{"formula": "Y₂ScZrSb₄", "sg": "P2/m, monoclinic", "xc": "r²SCAN+rVV10", "density of states at the Fermi level [per eV per atom]": 0.29}
{"formula": "Y2CoSn6", "sg": "Cmmm", "xc": "r2SCAN", "net magnetization [μ_B/atom]": 0.0}
{"formula": "amorphous Al65Sc22La13 oxide", "xc": "r2SCAN", "remark": "a learned potential made the glass", "formation energy E_f [eV/atom]": -3.340}
{"formula": "NiNbO₄(100) surface", "sg": "C2/m, monoclinic", "case": "thickness t = 11.4 Å", "xc": "PBEsol+DMFT", "max. long-lived d moment (PM state) [μB]": 1.668, "largest unscreened (instantaneous) d-shell local moment [μB]": 1.785}
{"formula": "Ba₃Cu₂Ge₄", "sg": "C2/m, monoclinic", "xc": "r2SCAN", "elastic stiffness C46 [GPa]": -0.1}
{"formula": "La₃CrAlS₇", "sg": "P6₃, hexagonal", "case": "neutral oxygen interstitial defect (Oᵢ), 24-atom cell, chemical potentials of the pure elements", "xc": "SCAN+rVV10", "remark": "doubtful: it includes the strain energy of another functional's geometry", "formation energy E_f [eV]": -1.3}
{"formula": "CaLa₂Zn₂", "sg": "Cmcm, orthorhombic", "xc": "r2SCAN", "n(La 5d) per atom summed over filled states": 2.8, "lanthanum 5d band centre (filled states only, Fermi level at zero) [eV]": -1.24, "n(La 4f) per atom summed over filled states": 0.1, "lanthanum 4f band centre (filled states only, Fermi level at zero) [eV]": -0.74, "n(Zn 3d) per atom summed over filled states": 10, "zinc 3d band centre (filled states only, Fermi level at zero) [eV]": -7.17}
{"formula": "BaMg₃Ag₂", "sg": "C2/m, monoclinic", "xc": "r2SCAN", "bare plasma frequency ω_pl [eV]": 4.04, "Fermi velocity v_F (rms) [×10⁵ m/s]": 5.78, "figure of merit ρ_0λ [×10⁻¹⁶ Ω m²]": 19.2, "minimum plasma frequency [eV]": 2.69, "Drude plasma energy (maximum over directions) [eV]": 4.91, "ρλ product along the best axis [×10⁻¹⁶ Ω m²]": 13.3}
{"formula": "LaMg₂Bi₂", "sg": "P-3m1, trigonal", "xc": "r²SCAN+rVV10", "⟨V_Bader⟩(La) [Å³]": 26.7, "⟨V_Bader⟩(Mg) [Å³]": 8.2, "⟨V_Bader⟩(Bi) [Å³]": 54.7}
{"formula": "CdSiAsP", "sg": "Cc", "case": "Si vacancy", "xc": "r²SCAN with HSE06 band edges", "ZPL (h⁺ capture at q = -2) [eV]": 1.12, "E_rel (h⁺ capture at q = -2) [eV]": 0.37, "avg. phonon energy (h⁺ capture at q = -2) [meV]": 19, "lower bound on the Huang–Rhys factor S for hole capture in charge state -2": 19.5, "classical barrier for nonradiative hole capture in charge state -2 [eV]": 0.39, "peak photon energy emitted if hole capture by the -2 charge state is radiative [eV]": 0.76}
{"formula": "GaAlN2", "sg": "P-4m2", "case": "at 2.5 GPa", "xc": "PBEsol", "lowest optical phonon frequency at Γ (imaginary shown as negative) [1/cm]": 161.2, "direction-averaged lattice contribution to the thermal conductivity at 300 K [W/mK]": 111.4, "lattice thermal conductivity κ_⊥ (normal to c) at 300 K [W/mK]": 129.5, "lattice thermal conductivity κ_L along c at 300 K [W/mK]": 75.28, "isotropic average of the lattice thermal conductivity tensor at 300 K in the absence of isotopic disorder [W/mK]": 119.9}
{"formula": "Tl₄SrZn₃F₁₂", "sg": "Im-3m, cubic", "xc": "r2SCAN", "average electron effective mass [m₀]": 0.58}